DFT results

Formula & Space group & Method & Heat capacity at constant pressure at 300 K by a learned potential [J/(mol K)] \\
\hline
cubic Gd$_3$Co$_8$ & Im-3m, #229 & a learned potential, quasi-harmonic to first order, at constant pressure, without any electrons' part, on a structure that the potential relaxed and DFT didn't & 265 \\